First-principles data

[r²SCAN] LiNaTe (P-62m, #189), point defect Bi_{Te} (next to 6 Li and 3 Na), 5.56% Bi: net spin magnetization integrated over the cell = 1 μB, largest atomic spin magnetic moment = 0.335 μB
[DFT-LDA] CdGaNO (Pca2_1, #29), point defect Hg_{Ga}, 1 in 8: net spin magnetization integrated over the cell = 1 μB, largest atomic spin magnetic moment = 0.484 μB
[GGA-PBEsol] zircon-type AsO4Sc (I4_1/amd, #141), neutral point defect H_{i}, 36-atom cell: net spin magnetization integrated over the cell = 1 μB, largest atomic spin magnetic moment = 0.228 μB
[r²SCAN+D4] As2Na2Th (P-3m1, #164), neutral point defect v_{Th}, 45-atom cell: net spin magnetization integrated over the cell = 3.998 μB, largest atomic spin magnetic moment = 0.358 μB